Computed values

PBEsol+DMFT predicts that titanium monotelluride (TiTe) (P-6m2) (constrained to the ZrTe lattice) has an electronic specific-heat coefficient γ of 1.620 mJ/(mol K²).